Formula; Space group; System; Method; Remark; Result
epsilon-InSe; -; free carriers (electrons); HSE06 with spin–orbit coupling; -; maximum S²σ/τ at 900 K for abs(S) ≥ 100 μV/K 6.9 ×10¹⁰ W/(m K² s)
Cu₃NbSeS₃; R3m; free carriers (electrons); HSE06 with spin–orbit coupling; -; "(S²σ/τ)_max at T = 300 K 14 ×10¹⁰ W/(m K² s); (S²σ/τ)_max at T = 600 K 34 ×10¹⁰ W/(m K² s); (S²σ/τ)_max at T = 900 K 44 ×10¹⁰ W/(m K² s)"
hexagonal Laves phase HfAl₂; -; free carriers (electrons); r2SCAN with spin–orbit coupling; The undoped crystal's own electrons and holes change the coefficient by 10 μV/K or more up to 10²¹ per cm³ at 300 K, up to 10²¹ at 600 K and up to 10²¹ at 900 K, and the second set's often at heavier doping and lower temperature too. Those values hang on the overlap, and on giving electrons and holes the same relaxation time. HSE06 gives these bands no gap; "(S²σ/τ)_max at T = 300 K 9.0 ×10¹⁰ W/(m K² s); (S²σ/τ)_max at T = 600 K 13 ×10¹⁰ W/(m K² s); (S²σ/τ)_max at T = 900 K 13 ×10¹⁰ W/(m K² s)"
Ca₂ScSbO₆; P2₁/c; free carriers (electrons); HSE06 with spin–orbit coupling; -; "(S²σ/τ)_max at T = 300 K 8.9 ×10¹⁰ W/(m K² s); (S²σ/τ)_max at T = 600 K 28 ×10¹⁰ W/(m K² s); (S²σ/τ)_max at T = 900 K 50 ×10¹⁰ W/(m K² s)"
Bi2Te3; C2/m; electrons; HSE06 with spin–orbit coupling; -; "(S²σ/τ)_max at T = 300 K 6.9 ×10¹⁰ W/(m K² s); (S²σ/τ)_max at T = 600 K 15 ×10¹⁰ W/(m K² s); (S²σ/τ)_max at T = 900 K 18 ×10¹⁰ W/(m K² s)"
Hg₃TeSe₂; Cc; holes; r2SCAN with spin–orbit coupling; The undoped crystal's own electrons and holes change the coefficient by 10 μV/K or more up to 10¹⁹ per cm³ at 300 K, up to 10²⁰ at 600 K and up to 10²⁰ at 900 K, and the second set's often at heavier doping and lower temperature too. Those values, of which some even have their sign reversed, hang on the gap, and on giving electrons and holes the same relaxation time. r2SCAN can close a real gap. HSE06 gives these bands a gap of 0.01 eV; "maximum S²σ/τ at 300 K for abs(S) ≥ 100 μV/K 4.8 ×10¹⁰ W/(m K² s); maximum S²σ/τ at 600 K for abs(S) ≥ 100 μV/K 16 ×10¹⁰ W/(m K² s)"
yavapaiite-type BaZr(PO₄)₂; -; free carriers (electrons); HSE06 with spin–orbit coupling; -; "(S²σ/τ)_max at T = 300 K 16 ×10¹⁰ W/(m K² s); (S²σ/τ)_max at T = 600 K 23 ×10¹⁰ W/(m K² s); (S²σ/τ)_max at T = 900 K 26 ×10¹⁰ W/(m K² s)"
Th2Re2Si2C; C2/m; holes; r2SCAN with spin–orbit coupling; The undoped crystal's own electrons and holes change the coefficient by 10 μV/K or more up to 10²¹ per cm³ at 300 K, up to 10²¹ at 600 K and up to 10²¹ at 900 K, and the second set's often at heavier doping and lower temperature too. Those values, of which some even have their sign reversed, hang on the overlap, and on giving electrons and holes the same relaxation time. r2SCAN can close a real gap. HSE06 gives these bands no gap; "(S²σ/τ)_max at T = 300 K 1.7 ×10¹⁰ W/(m K² s); (S²σ/τ)_max at T = 600 K 2.6 ×10¹⁰ W/(m K² s); (S²σ/τ)_max at T = 900 K 2.7 ×10¹⁰ W/(m K² s)"
SrCaZnAs₂; Cmc2₁; holes; r2SCAN with spin–orbit coupling; The undoped crystal's own electrons and holes change the coefficient by 10 μV/K or more up to 10¹⁸ per cm³ at 900 K, and the second set's often at heavier doping and lower temperature too. Those values hang on the gap, and on giving electrons and holes the same relaxation time. r2SCAN usually makes a gap too narrow. HSE06 gives these bands a gap of 1.24 eV; "maximum S²σ/τ at 300 K for abs(S) ≥ 100 μV/K 4.4 ×10¹⁰ W/(m K² s); maximum S²σ/τ at 600 K for abs(S) ≥ 100 μV/K 15 ×10¹⁰ W/(m K² s)"
WOCl₄; I4; holes; HSE06 with spin–orbit coupling; The holes are so heavy that they may hop rather than move in bands, which the calculation assumes; "(S²σ/τ)_max at T = 300 K 11 ×10¹⁰ W/(m K² s); (S²σ/τ)_max at T = 600 K 10 ×10¹⁰ W/(m K² s); (S²σ/τ)_max at T = 900 K 13 ×10¹⁰ W/(m K² s)"
BaSi(AsO₄)₂; C2/m; free carriers (electrons); HSE06 with spin–orbit coupling; -; "(S²σ/τ)_max at T = 300 K 2.8 ×10¹⁰ W/(m K² s); (S²σ/τ)_max at T = 600 K 7.8 ×10¹⁰ W/(m K² s); (S²σ/τ)_max at T = 900 K 14 ×10¹⁰ W/(m K² s)"
AgCuS; Cmcm; electrons; HSE06 with spin–orbit coupling; -; "(S²σ/τ)_max at T = 600 K 57 ×10¹⁰ W/(m K² s); (S²σ/τ)_max at T = 900 K 90 ×10¹⁰ W/(m K² s)"
Ba₃MgSi₂O₈; P3̄; free carriers (electrons); HSE06 with spin–orbit coupling; -; "(S²σ/τ)_max at T = 300 K 12 ×10¹⁰ W/(m K² s); (S²σ/τ)_max at T = 600 K 30 ×10¹⁰ W/(m K² s); (S²σ/τ)_max at T = 900 K 39 ×10¹⁰ W/(m K² s)"
InP; -; free carriers (electrons); r2SCAN with spin–orbit coupling; -; maximum S²σ/τ at 900 K for abs(S) ≥ 100 μV/K 5.8 ×10¹⁰ W/(m K² s)
HgCd₂Se₂S; Cmc2₁; holes; HSE06 with spin–orbit coupling; -; "(S²σ/τ)_max at T = 300 K 5.9 ×10¹⁰ W/(m K² s); (S²σ/τ)_max at T = 600 K 21 ×10¹⁰ W/(m K² s); (S²σ/τ)_max at T = 900 K 40 ×10¹⁰ W/(m K² s)"
MoO₃; Pna2₁; holes; r2SCAN with spin–orbit coupling; -; "(S²σ/τ)_max at T = 300 K 36 ×10¹⁰ W/(m K² s); (S²σ/τ)_max at T = 600 K 58 ×10¹⁰ W/(m K² s); (S²σ/τ)_max at T = 900 K 70 ×10¹⁰ W/(m K² s)"
LiAlSe2; Pna21; holes; r2SCAN with spin–orbit coupling; -; "(S²σ/τ)_max at T = 300 K 6.5 ×10¹⁰ W/(m K² s); (S²σ/τ)_max at T = 600 K 14 ×10¹⁰ W/(m K² s)"
La3PtGa5O14; P321; electrons; HSE06 with spin–orbit coupling; The electrons are so heavy that they may hop rather than move in bands, which the calculation assumes; "(S²σ/τ)_max at T = 300 K 7.0 ×10¹⁰ W/(m K² s); (S²σ/τ)_max at T = 600 K 12 ×10¹⁰ W/(m K² s); (S²σ/τ)_max at T = 900 K 13 ×10¹⁰ W/(m K² s)"
Rb2U3O8(TeO3)2; P-1; holes; HSE06 with spin–orbit coupling; -; "(S²σ/τ)_max at T = 300 K 5.4 ×10¹⁰ W/(m K² s); (S²σ/τ)_max at T = 600 K 6.8 ×10¹⁰ W/(m K² s); (S²σ/τ)_max at T = 900 K 6.2 ×10¹⁰ W/(m K² s)"
Sn₂Te₅; C2/m; holes; HSE06 with spin–orbit coupling; -; "(S²σ/τ)_max at T = 300 K 8.8 ×10¹⁰ W/(m K² s); (S²σ/τ)_max at T = 600 K 23 ×10¹⁰ W/(m K² s); (S²σ/τ)_max at T = 900 K 39 ×10¹⁰ W/(m K² s)"
Ag₂CuVTe₄; P4̄2m; holes; r2SCAN with spin–orbit coupling; The undoped crystal's own electrons and holes change the coefficient by 10 μV/K or more up to 10¹⁸ per cm³ at 600 K and up to 10¹⁹ at 900 K, and the second set's often at heavier doping and lower temperature too. Those values hang on the gap, and on giving electrons and holes the same relaxation time. r2SCAN usually makes a gap too narrow; "(S²σ/τ)_max at T = 300 K 6.9 ×10¹⁰ W/(m K² s); (S²σ/τ)_max at T = 600 K 21 ×10¹⁰ W/(m K² s); (S²σ/τ)_max at T = 900 K 35 ×10¹⁰ W/(m K² s)"
Cu₂InGaS₄; I4̄2m; holes; r2SCAN with spin–orbit coupling; The undoped crystal's own electrons and holes change the coefficient by 10 μV/K or more up to 10¹⁸ per cm³ at 600 K and up to 10¹⁹ at 900 K, and the second set's often at heavier doping and lower temperature too. Those values, of which some even have their sign reversed, hang on the gap, and on giving electrons and holes the same relaxation time. r2SCAN usually makes a gap too narrow. HSE06 gives these bands a gap of 1.42 eV; maximum S²σ/τ at 300 K for abs(S) ≥ 100 μV/K 14 ×10¹⁰ W/(m K² s)
LaY₂In₃Te₆; C2/m; free carriers (electrons); HSE06 with spin–orbit coupling; -; "(S²σ/τ)_max at T = 300 K 18 ×10¹⁰ W/(m K² s); (S²σ/τ)_max at T = 600 K 38 ×10¹⁰ W/(m K² s); (S²σ/τ)_max at T = 900 K 56 ×10¹⁰ W/(m K² s)"
Sr₂BiSbO₆; C2/m; free carriers (electrons); r2SCAN with spin–orbit coupling; -; "(S²σ/τ)_max at T = 300 K 9.0 ×10¹⁰ W/(m K² s); (S²σ/τ)_max at T = 600 K 28 ×10¹⁰ W/(m K² s); (S²σ/τ)_max at T = 900 K 44 ×10¹⁰ W/(m K² s)"
cubic perovskite KMgH₃; -; holes; HSE06 with spin–orbit coupling; -; "(S²σ/τ)_max at T = 300 K 13 ×10¹⁰ W/(m K² s); (S²σ/τ)_max at T = 600 K 37 ×10¹⁰ W/(m K² s); (S²σ/τ)_max at T = 900 K 67 ×10¹⁰ W/(m K² s)"
Cu₂MgSiTe₄; I4̄2m; free carriers (electrons); r2SCAN with spin–orbit coupling; The undoped crystal's own electrons and holes change the coefficient by 10 μV/K or more up to 10¹⁸ per cm³ at 900 K, and the second set's often at heavier doping and lower temperature too. Those values hang on the gap, and on giving electrons and holes the same relaxation time. r2SCAN usually makes a gap too narrow. HSE06 gives these bands a gap of 1.37 eV; "(S²σ/τ)_max at T = 300 K 7.9 ×10¹⁰ W/(m K² s); (S²σ/τ)_max at T = 600 K 22 ×10¹⁰ W/(m K² s); (S²σ/τ)_max at T = 900 K 35 ×10¹⁰ W/(m K² s)"
NaLuS₂; R3̄m; holes; r2SCAN with spin–orbit coupling; -; maximum S²σ/τ at 300 K for abs(S) ≥ 100 μV/K 9.3 ×10¹⁰ W/(m K² s)
MgCdSi2As4; I-4; electrons; r2SCAN with spin–orbit coupling; -; "maximum S²σ/τ at 300 K for abs(S) ≥ 100 μV/K 3.9 ×10¹⁰ W/(m K² s); maximum S²σ/τ at 600 K for abs(S) ≥ 100 μV/K 43 ×10¹⁰ W/(m K² s)"
InSb₂S₄Cl; C2/m; free carriers (electrons); r2SCAN with spin–orbit coupling; -; "(S²σ/τ)_max at T = 300 K 10 ×10¹⁰ W/(m K² s); (S²σ/τ)_max at T = 600 K 17 ×10¹⁰ W/(m K² s); (S²σ/τ)_max at T = 900 K 21 ×10¹⁰ W/(m K² s)"
MgPt(BO₃)₂; R3̄; holes; HSE06 with spin–orbit coupling; -; "(S²σ/τ)_max at T = 300 K 27 ×10¹⁰ W/(m K² s); (S²σ/τ)_max at T = 600 K 35 ×10¹⁰ W/(m K² s); (S²σ/τ)_max at T = 900 K 34 ×10¹⁰ W/(m K² s)"
SrCaLaSbO₆; Pc; holes; HSE06 with spin–orbit coupling; The holes are so heavy that they may hop rather than move in bands, which the calculation assumes; "(S²σ/τ)_max at T = 300 K 12 ×10¹⁰ W/(m K² s); (S²σ/τ)_max at T = 600 K 14 ×10¹⁰ W/(m K² s)"
Cd₂ZnSe₂S; Cmc2₁; holes; r2SCAN with spin–orbit coupling; -; "(S²σ/τ)_max at T = 300 K 5.7 ×10¹⁰ W/(m K² s); (S²σ/τ)_max at T = 600 K 20 ×10¹⁰ W/(m K² s); (S²σ/τ)_max at T = 900 K 35 ×10¹⁰ W/(m K² s)"